Calculated properties

Formula & Space group & Functional & Remark & Result \\
\hline
Ge3STe2 & Cm & PET-OMat-S (machine-learned potential) & - & unit cell volume (12 atoms) 314.1 Å³ \\
rhombohedral Al$_{7}$As$_{4}$Sb$_{3}$ & R3m, no. 160 & r²SCAN & - & unit cell volume (hexagonal axes, Z = 3) 1076 Å³ \\
monoclinic VKN$_{2}$ & C2/c, no. 15 & r2SCAN+rVV10 & - & cell volume V (Z = 4) 296.0 Å³ \\
SnAt2 & C2/m & LDA & - & unit cell volume 490.1 Å³; number of formula units Z 4; volume per atom 40.84 Å³ \\
orthorhombic Bi$_{2}$YLiNaCs & Pbcm, no. 57 & r²SCAN & - & conventional cell volume (Z = 4) 896.2 Å³; volume per atom 37.34 Å³ \\
cubic Ir$_{7}$Ni & Fm-3m, no. 225 & MS0 & - & unit cell volume (Z = 4) 431.8 Å³ \\
CuAgV₄C₂ & #187 & r²SCAN & - & unit cell volume (8 atoms) 95.20 Å³ \\
Hf2Pt2InSb & I-42d & r²SCAN & - & volume of the unit cell (24 atoms) 511.9 Å³; volume per atom 21.33 Å³ \\
pyrochlore Ir$_{2}$In$_{2}$O$_{7}$ & - & PBEsol & - & volume of the unit cell 1003 Å³; number of atoms in the cell 88 \\
tetragonal CuZrTi & I4mm, no. 107 & MACE-MPA-0 (machine-learned potential) & - & conventional cell volume 104.6 Å³; number of atoms in the cell 6; volume per atom 17.43 Å³ \\
Y2Pt3RhAl2 & P3m1 & LDA & - & volume of the unit cell 141.4 Å³; number of formula units Z 1 \\
tetragonal SnPbSeTe & P4mm, no. 99 & r²SCAN & - & cell volume V 252.9 Å³; number of atoms in the cell 8 \\
half-Heusler BiPtDy & - & SevenNet-l3i5 (machine-learned potential) & - & unit-cell volume (Z = 4) 306.5 Å³; volume per atom 25.54 Å³ \\
orthorhombic W$_{2}$MoTi$_{3}$Ge$_{2}$Si & Amm2, no. 38 & HSE06 & - & volume of the conventional unit cell 275.0 Å³; number of atoms in the cell 18 \\
cubic RuMg$_{3}$P$_{2}$ & Pn-3m, no. 224 & PBE & - & unit cell volume 209.0 Å³; number of atoms in the cell 12 \\
DyFe4Si2 & Pmn21 & PBE & - & cell volume V (Z = 2) 189.3 Å³ \\
tetragonal Sn$_{2}$Ni$_{2}$La & I4/mmm, no. 139 & rev-vdW-DF2 & - & unit-cell volume (Z = 2) 207.7 Å³ \\
In5AlP5As & P3m1 & PET-OMAD-S (machine-learned potential) & - & unit cell volume (Z = 1) 299.7 Å³ \\
Y2Pd12Si7 & P-3 & r²SCAN & - & cell volume V 327.0 Å³; number of formula units Z 1 \\
MnRuZn4 & Immm & r²SCAN & not the ground state & unit cell volume (12 atoms) 164.6 Å³ \\
orthorhombic AuCaSr$_{2}$ & Pnma, no. 62 & PBEsol & - & conventional cell volume (16 atoms) 582.9 Å³ \\
orthorhombic Ga$_{3}$Fe$_{3}$Mn$_{2}$ & Cmmm, no. 65 & r²SCAN & - & volume of the unit cell 205.9 Å³; number of atoms in the cell 16 \\
ZrSnSe2Te2 & P-3m1 & r2SCAN+rVV10 & - & volume of the unit cell 348.8 Å³; number of formula units Z 2 \\
AuCsBr₂Cl & #8 & SevenNet-l3i5 (machine-learned potential) & - & volume of the unit cell (20 atoms) 699.9 Å³ \\
GeS & P42/mnm & r²SCAN & - & unit cell volume (Z = 4) 167.0 Å³ \\
tetragonal Cs$_{2}$TeI$_{4}$Cl$_{2}$ & I4/mmm, no. 139 & r²SCAN & - & volume of the unit cell 769.5 Å³; number of formula units Z 2 \\
orthorhombic TaOTe & Pmn2$_{1}$, no. 31 & PBEsol & - & volume of the conventional unit cell 105.8 Å³; number of formula units Z 2 \\
Ga3Al2P4Sb & Cm & r²SCAN & - & cell volume 437.2 Å³; number of atoms in the cell 20 \\
monoclinic CH$_{2}$O$_{2}$F$_{2}$·HF & P2$_{1}$, no. 4 & r2SCAN+rVV10 & - & volume of the unit cell 159.1 Å³; number of atoms in the cell 18 \\
cubic BaCsH$_{3}$ & Pm-3m, no. 221 & SevenNet-0 (machine-learned potential) & - & unit cell volume 133.0 Å³; number of formula units Z 1; volume per atom 26.59 Å³ \\
orthorhombic PbTi$_{8}$Ge$_{3}$ & Imm2, no. 44 & PBEsol & - & cell volume V (Z = 2) 385.1 Å³ \\
tetragonal Fe$_{4}$Si & I4/m, no. 87 & r²SCAN & - & volume of the conventional unit cell 116.1 Å³; number of formula units Z 2; volume per atom 11.61 Å³ \\